First-principles data

rubidium selenide (Rb2Se3) (Cmc2_1) by r²SCAN+rVV10 => highest lattice vibrational frequency 252 cm⁻¹, frequency of the highest longitudinal optical (LO) mode at the Γ point 252 cm⁻¹, phonon band center 101 cm⁻¹, Debye temperature θ_D from the average phonon frequency 193 K, largest phonon band gap 94 cm⁻¹, ZPE 18.7 meV atom⁻¹
cesium gold tin sulfide (Cs2Au2SnS4) (Fddd) by r²SCAN+rVV10 => highest lattice vibrational frequency 349 cm⁻¹, frequency of the highest longitudinal optical (LO) mode at the Γ point 349 cm⁻¹, phonon band center 152 cm⁻¹, Debye temperature θ_D from the average phonon frequency 291 K, largest phonon band gap 129 cm⁻¹, ZPE 28.2 meV atom⁻¹
barium selenide (Ba2Se3) (C2/m) by r²SCAN+rVV10 => highest lattice vibrational frequency 185 cm⁻¹, frequency of the highest longitudinal optical (LO) mode at the Γ point 185 cm⁻¹, phonon band center 99 cm⁻¹, Debye temperature θ_D from the average phonon frequency 190 K, largest phonon band gap 0 cm⁻¹, ZPE 18.4 meV atom⁻¹
strontium aluminum molybdenum oxide (Sr2AlMoO6) (I4/mmm) by r²SCAN+U => highest lattice vibrational frequency 852 cm⁻¹, phonon band center 345 cm⁻¹, Debye temperature θ_D from the average phonon frequency 662 K, largest phonon band gap 44 cm⁻¹, ZPE 64.2 meV atom⁻¹, mass-specific isochoric heat capacity at 298 K 0.492 J/(g K)
Dy3FeGaS7 (P63) by r2SCAN => highest lattice vibrational frequency 400 cm⁻¹, frequency of the highest longitudinal optical (LO) mode at the Γ point 400 cm⁻¹, phonon band center 195 cm⁻¹, Debye temperature θ_D from the average phonon frequency 373 K, largest phonon band gap 51 cm⁻¹, ZPE 36.2 meV atom⁻¹
ordered K1.5Na0.5PO3F (P-3m1) by r2SCAN => highest lattice vibrational frequency 1223 cm⁻¹, frequency of the highest longitudinal optical (LO) mode at the Γ point 1223 cm⁻¹
Mo4Ni2C (Fd-3m) by r2SCAN => highest lattice vibrational frequency 664 cm⁻¹, phonon band center 250 cm⁻¹, Debye temperature θ_D from the average phonon frequency 479 K, largest phonon band gap 260 cm⁻¹, ZPE 46.4 meV atom⁻¹, mass-specific isochoric heat capacity at 298 K 0.295 J/(g K)
SnAuAgBaSe4 (C2) by r²SCAN+rVV10 => highest lattice vibrational frequency 248 cm⁻¹, frequency of the highest longitudinal optical (LO) mode at the Γ point 248 cm⁻¹, phonon band center 114 cm⁻¹, Debye temperature θ_D from the average phonon frequency 218 K, largest phonon band gap 31 cm⁻¹, ZPE 21.2 meV atom⁻¹
AgLaBaTe2Se (Cmcm) by r²SCAN+rVV10 => highest lattice vibrational frequency 179 cm⁻¹, frequency of the highest longitudinal optical (LO) mode at the Γ point 179 cm⁻¹, phonon band center 97 cm⁻¹, Debye temperature θ_D from the average phonon frequency 187 K, largest phonon band gap 0 cm⁻¹, ZPE 18.1 meV atom⁻¹
barium cobalt oxide (BaCoO2) (P3_121) by r²SCAN+U => highest lattice vibrational frequency 635 cm⁻¹, phonon band center 244 cm⁻¹, Debye temperature θ_D from the average phonon frequency 468 K, largest phonon band gap 133 cm⁻¹, ZPE 45.4 meV atom⁻¹, mass-specific isochoric heat capacity at 298 K 0.379 J/(g K)
copper(II) nitrate (P-1) by r²SCAN+rVV10 => highest lattice vibrational frequency 1528 cm⁻¹, frequency of the highest longitudinal optical (LO) mode at the Γ point 1524 cm⁻¹, phonon band center 565 cm⁻¹, Debye temperature θ_D from the average phonon frequency 1083 K, largest phonon band gap 332 cm⁻¹, ZPE 105.0 meV atom⁻¹
Ca2Pd2In (C2/c) by r2SCAN => highest lattice vibrational frequency 206 cm⁻¹, phonon band center 126 cm⁻¹, Debye temperature θ_D from the average phonon frequency 241 K, largest phonon band gap 0 cm⁻¹, ZPE 23.4 meV atom⁻¹, mass-specific isochoric heat capacity at 298 K 0.296 J/(g K)